DFT results

At the HSE06 with spin–orbit coupling level, electron transport in cristobalite-type PON (No. 24) shows a highest power factor over relaxation time (with a coefficient of at least 100 microvolt per K, 300 K) of 9.3 ×10¹⁰ W/(m K² s).
At the r2SCAN with spin–orbit coupling level, mobile holes (h⁺) in KH<sub>2</sub>PO<sub>4</sub> (No. 2) (remark: The holes are so heavy that they may hop rather than move in bands, which the calculation assumes) shows a highest power factor over relaxation time (300 K) of 3.5 ×10¹⁰ W/(m K² s), a highest power factor over relaxation time (600 K) of 3.3 ×10¹⁰ W/(m K² s) and a highest power factor over relaxation time (900 K) of 2.9 ×10¹⁰ W/(m K² s).
At the HSE06 with spin–orbit coupling level, electron transport in Ba(OH)<sub>2</sub>·H<sub>2</sub>O (No. 26) shows a highest power factor over relaxation time (300 K) of 2.9 ×10¹⁰ W/(m K² s), a highest power factor over relaxation time (600 K) of 8.1 ×10¹⁰ W/(m K² s) and a highest power factor over relaxation time (900 K) of 14 ×10¹⁰ W/(m K² s).
At the r2SCAN with spin–orbit coupling level, electron transport in ordered In<sub>0.2</sub>Al<sub>0.8</sub>Sb (No. 44) shows a highest power factor over relaxation time (300 K) of 24 ×10¹⁰ W/(m K² s), a highest power factor over relaxation time (600 K) of 70 ×10¹⁰ W/(m K² s) and a highest power factor over relaxation time (900 K) of 110 ×10¹⁰ W/(m K² s).
According to r2SCAN with spin–orbit coupling, mobile holes (h⁺) in CuLaSrTe<sub>2</sub>S (No. 63) (remark: The undoped crystal's own electrons and holes change the coefficient by 10 μV/K or more up to 10¹⁸ per cm³ at 900 K, and the second set's often at heavier doping and lower temperature too. Those values hang on the gap, and on giving electrons and holes the same relaxation time. r2SCAN usually makes a gap too narrow. HSE06 gives these bands a gap of 1.07 eV) has a highest power factor over relaxation time (300 K) of 7.1 ×10¹⁰ W/(m K² s), a highest power factor over relaxation time (600 K) of 18 ×10¹⁰ W/(m K² s) and a highest power factor over relaxation time (900 K) of 31 ×10¹⁰ W/(m K² s).
At the HSE06 with spin–orbit coupling level, electron transport in AlBiTeO<sub>6</sub> (No. 163) shows a highest power factor over relaxation time (with a coefficient of at least 100 microvolt per K, 300 K) of 2.8 ×10¹⁰ W/(m K² s) and a highest power factor over relaxation time (with a coefficient of at least 100 microvolt per K, 600 K) of 17 ×10¹⁰ W/(m K² s).
According to r2SCAN with spin–orbit coupling, holes in Zn(NH3)CO3 (Pna21) has a highest power factor over relaxation time (300 K) of 9.8 ×10¹⁰ W/(m K² s), a highest power factor over relaxation time (600 K) of 17 ×10¹⁰ W/(m K² s) and a highest power factor over relaxation time (900 K) of 18 ×10¹⁰ W/(m K² s).
According to r2SCAN with spin–orbit coupling, mobile holes (h⁺) in NiHf<sub>2</sub>S<sub>4</sub> (nickel hafnium sulfide) (No. 8) (remark: The undoped crystal's own electrons and holes change the coefficient by 10 μV/K or more up to 10¹⁸ per cm³ at 300 K, up to 10¹⁹ at 600 K and up to 10²⁰ at 900 K, and the second set's often at heavier doping and lower temperature too. Those values, of which some even have their sign reversed, hang on the gap, and on giving electrons and holes the same relaxation time. r2SCAN usually makes a gap too narrow. HSE06 gives these bands a gap of 0.88 eV) has a highest power factor over relaxation time (with a coefficient of at least 100 microvolt per K, 300 K) of 3.0 ×10¹⁰ W/(m K² s) and a highest power factor over relaxation time (with a coefficient of at least 100 microvolt per K, 600 K) of 16 ×10¹⁰ W/(m K² s).
At the r2SCAN with spin–orbit coupling level, electron transport in Ca<sub>3</sub>P<sub>3</sub>N<sub>7</sub> (No. 13) shows a highest power factor over relaxation time (300 K) of 9.7 ×10¹⁰ W/(m K² s), a highest power factor over relaxation time (600 K) of 20 ×10¹⁰ W/(m K² s) and a highest power factor over relaxation time (900 K) of 26 ×10¹⁰ W/(m K² s).
At the HSE06 with spin–orbit coupling level, holes in BiNbO4 (Cmc21) shows a highest power factor over relaxation time (300 K) of 22 ×10¹⁰ W/(m K² s), a highest power factor over relaxation time (600 K) of 45 ×10¹⁰ W/(m K² s) and a highest power factor over relaxation time (900 K) of 51 ×10¹⁰ W/(m K² s).
According to r2SCAN with spin–orbit coupling, mobile holes (h⁺) in ordered Mg<sub>0.25</sub>Zn<sub>0.75</sub>WO<sub>4</sub> (No. 3) has a highest power factor over relaxation time (300 K) of 17 ×10¹⁰ W/(m K² s), a highest power factor over relaxation time (600 K) of 22 ×10¹⁰ W/(m K² s) and a highest power factor over relaxation time (900 K) of 22 ×10¹⁰ W/(m K² s).
According to r2SCAN with spin–orbit coupling, mobile holes (h⁺) in Ba<sub>3</sub>Mo<sub>2</sub>O<sub>9</sub> (barium molybdenum oxide) (No. 167) (remark: The holes are so heavy that they may hop rather than move in bands, which the calculation assumes) has a highest power factor over relaxation time (300 K) of 5.5 ×10¹⁰ W/(m K² s), a highest power factor over relaxation time (600 K) of 5.8 ×10¹⁰ W/(m K² s) and a highest power factor over relaxation time (900 K) of 5.6 ×10¹⁰ W/(m K² s).
According to r2SCAN with spin–orbit coupling, electron transport in beta-SrSi<sub>2</sub> (remark: The undoped crystal's own electrons and holes change the coefficient by 10 μV/K or more up to 10²¹ per cm³ at 300 K, up to 10²¹ at 600 K and up to 10²¹ at 900 K, and the second set's often at heavier doping and lower temperature too. Those values hang on the overlap, and on giving electrons and holes the same relaxation time. r2SCAN can close a real gap. HSE06 gives these bands no gap) has a highest power factor over relaxation time (300 K) of 0.29 ×10¹⁰ W/(m K² s), a highest power factor over relaxation time (600 K) of 0.32 ×10¹⁰ W/(m K² s) and a highest power factor over relaxation time (900 K) of 0.43 ×10¹⁰ W/(m K² s).
According to HSE06 with spin–orbit coupling, electron transport in Y<sub>4</sub>C<sub>7</sub> (yttrium carbide) (No. 14) has a highest power factor over relaxation time (with a coefficient of at least 100 microvolt per K, 600 K) of 11 ×10¹⁰ W/(m K² s) and a highest power factor over relaxation time (with a coefficient of at least 100 microvolt per K, 900 K) of 21 ×10¹⁰ W/(m K² s).
According to r2SCAN with spin–orbit coupling, electron transport in ordered In<sub>0.125</sub>Ga<sub>0.875</sub>N (No. 8) has a highest power factor over relaxation time (300 K) of 1.6 ×10¹⁰ W/(m K² s), a highest power factor over relaxation time (600 K) of 4.5 ×10¹⁰ W/(m K² s) and a highest power factor over relaxation time (900 K) of 8.1 ×10¹⁰ W/(m K² s).
At the r2SCAN with spin–orbit coupling level, holes in K2BaMo2O8 (R-3m) (remark: The holes are so heavy that they may hop rather than move in bands, which the calculation assumes) shows a highest power factor over relaxation time (300 K) of 8.7 ×10¹⁰ W/(m K² s), a highest power factor over relaxation time (600 K) of 13 ×10¹⁰ W/(m K² s) and a highest power factor over relaxation time (900 K) of 13 ×10¹⁰ W/(m K² s).
According to r2SCAN with spin–orbit coupling, electrons in Ba3SnO (Imma) (remark: The undoped crystal's own electrons and holes change the coefficient by 10 μV/K or more up to 10¹⁹ per cm³ at 300 K, up to 10²⁰ at 600 K and up to 10²⁰ at 900 K, and the second set's often at heavier doping and lower temperature too. Those values, of which some even have their sign reversed, hang on the gap, and on giving electrons and holes the same relaxation time. r2SCAN can close a real gap) has a highest power factor over relaxation time (with a coefficient of at least 100 microvolt per K, 300 K) of 5.1 ×10¹⁰ W/(m K² s) and a highest power factor over relaxation time (with a coefficient of at least 100 microvolt per K, 600 K) of 12 ×10¹⁰ W/(m K² s).
At the r2SCAN with spin–orbit coupling level, mobile holes (h⁺) in SnSCNF (No. 62) shows a highest power factor over relaxation time (300 K) of 14 ×10¹⁰ W/(m K² s), a highest power factor over relaxation time (600 K) of 29 ×10¹⁰ W/(m K² s) and a highest power factor over relaxation time (900 K) of 38 ×10¹⁰ W/(m K² s).
According to HSE06 with spin–orbit coupling, electron transport in cubic BiBa<sub>2</sub>SbO<sub>6</sub> has a highest power factor over relaxation time (300 K) of 10 ×10¹⁰ W/(m K² s), a highest power factor over relaxation time (600 K) of 32 ×10¹⁰ W/(m K² s) and a highest power factor over relaxation time (900 K) of 56 ×10¹⁰ W/(m K² s).
At the HSE06 with spin–orbit coupling level, electron transport in CuPSe<sub>4</sub> (No. 15) shows a highest power factor over relaxation time (300 K) of 18 ×10¹⁰ W/(m K² s), a highest power factor over relaxation time (600 K) of 36 ×10¹⁰ W/(m K² s) and a highest power factor over relaxation time (900 K) of 46 ×10¹⁰ W/(m K² s).
According to HSE06 with spin–orbit coupling, holes in GaS (R-3m) has a highest power factor over relaxation time (300 K) of 7.3 ×10¹⁰ W/(m K² s), a highest power factor over relaxation time (600 K) of 18 ×10¹⁰ W/(m K² s) and a highest power factor over relaxation time (900 K) of 29 ×10¹⁰ W/(m K² s).
At the r2SCAN with spin–orbit coupling level, electron transport in hexagonal CdCsBr<sub>3</sub> shows a highest power factor over relaxation time (300 K) of 4.0 ×10¹⁰ W/(m K² s), a highest power factor over relaxation time (600 K) of 12 ×10¹⁰ W/(m K² s) and a highest power factor over relaxation time (900 K) of 22 ×10¹⁰ W/(m K² s).
At the r2SCAN with spin–orbit coupling level, mobile holes (h⁺) in Li<sub>2</sub>B<sub>6</sub>O<sub>9</sub>F<sub>2</sub> (No. 9) (remark: The holes are so heavy that they may hop rather than move in bands, which the calculation assumes) shows a highest power factor over relaxation time (300 K) of 5.9 ×10¹⁰ W/(m K² s), a highest power factor over relaxation time (600 K) of 5.9 ×10¹⁰ W/(m K² s) and a highest power factor over relaxation time (900 K) of 5.5 ×10¹⁰ W/(m K² s).
According to HSE06 with spin–orbit coupling, electrons in wurtzite GaSb (P63mc) has a highest power factor over relaxation time (300 K) of 20 ×10¹⁰ W/(m K² s), a highest power factor over relaxation time (600 K) of 69 ×10¹⁰ W/(m K² s) and a highest power factor over relaxation time (900 K) of 130 ×10¹⁰ W/(m K² s).
According to HSE06 with spin–orbit coupling, mobile holes (h⁺) in Y<sub>2</sub>SiO<sub>4</sub>Se (No. 57) has a highest power factor over relaxation time (300 K) of 30 ×10¹⁰ W/(m K² s), a highest power factor over relaxation time (600 K) of 49 ×10¹⁰ W/(m K² s) and a highest power factor over relaxation time (900 K) of 61 ×10¹⁰ W/(m K² s).
At the r2SCAN with spin–orbit coupling level, mobile holes (h⁺) in BaMg<sub>5</sub>Si<sub>3</sub> (barium magnesium silicide) (No. 63) (remark: The undoped crystal's own electrons and holes change the coefficient by 10 μV/K or more up to 10¹⁹ per cm³ at 300 K, up to 10²⁰ at 600 K and up to 10²⁰ at 900 K, and the second set's often at heavier doping and lower temperature too. Those values, of which some even have their sign reversed, hang on the overlap, and on giving electrons and holes the same relaxation time. r2SCAN can close a real gap. HSE06 gives these bands a gap of 0.07 eV) shows a highest power factor over relaxation time (with a coefficient of at least 100 microvolt per K, 300 K) of 8.8 ×10¹⁰ W/(m K² s), a highest power factor over relaxation time (with a coefficient of at least 100 microvolt per K, 600 K) of 23 ×10¹⁰ W/(m K² s) and a highest power factor over relaxation time (with a coefficient of at least 100 microvolt per K, 900 K) of 39 ×10¹⁰ W/(m K² s).
According to HSE06 with spin–orbit coupling, electron transport in BiGaO<sub>3</sub> (bismuth gallium oxide) (No. 54) has a highest power factor over relaxation time (300 K) of 2.5 ×10¹⁰ W/(m K² s), a highest power factor over relaxation time (600 K) of 6.9 ×10¹⁰ W/(m K² s) and a highest power factor over relaxation time (900 K) of 12 ×10¹⁰ W/(m K² s).
According to r2SCAN with spin–orbit coupling, electrons in AgCO2 (P21/c) has a highest power factor over relaxation time (300 K) of 13 ×10¹⁰ W/(m K² s), a highest power factor over relaxation time (600 K) of 25 ×10¹⁰ W/(m K² s) and a highest power factor over relaxation time (900 K) of 32 ×10¹⁰ W/(m K² s).
At the r2SCAN with spin–orbit coupling level, mobile holes (h⁺) in Al<sub>5</sub>P<sub>3</sub>Se<sub>3</sub> (No. 25) shows a highest power factor over relaxation time (300 K) of 7.9 ×10¹⁰ W/(m K² s), a highest power factor over relaxation time (600 K) of 16 ×10¹⁰ W/(m K² s) and a highest power factor over relaxation time (900 K) of 21 ×10¹⁰ W/(m K² s).
At the r2SCAN with spin–orbit coupling level, electron transport in Ta<sub>2</sub>CrB<sub>2</sub> (tantalum chromium boride) (No. 127) (remark: The undoped crystal's own electrons and holes change the coefficient by 10 μV/K or more up to 10²¹ per cm³ at 300 K, up to 10²¹ at 600 K and up to 10²¹ at 900 K, and the second set's often at heavier doping and lower temperature too. Those values, of which some even have their sign reversed, hang on the overlap, and on giving electrons and holes the same relaxation time. r2SCAN can close a real gap) shows a highest power factor over relaxation time (300 K) of 0.54 ×10¹⁰ W/(m K² s), a highest power factor over relaxation time (600 K) of 1.7 ×10¹⁰ W/(m K² s) and a highest power factor over relaxation time (900 K) of 2.8 ×10¹⁰ W/(m K² s).
According to HSE06 with spin–orbit coupling, electron transport in TaCu<sub>3</sub>TeSe<sub>2</sub>S (No. 8) has a highest power factor over relaxation time (300 K) of 16 ×10¹⁰ W/(m K² s), a highest power factor over relaxation time (600 K) of 30 ×10¹⁰ W/(m K² s) and a highest power factor over relaxation time (900 K) of 35 ×10¹⁰ W/(m K² s).
According to HSE06 with spin–orbit coupling, mobile holes (h⁺) in AgBi<sub>4</sub>F<sub>13</sub> (silver bismuth fluoride) (No. 82) (remark: The holes are so heavy that they may hop rather than move in bands, which the calculation assumes) has a highest power factor over relaxation time (300 K) of 2.5 ×10¹⁰ W/(m K² s), a highest power factor over relaxation time (600 K) of 1.7 ×10¹⁰ W/(m K² s) and a highest power factor over relaxation time (900 K) of 1.3 ×10¹⁰ W/(m K² s).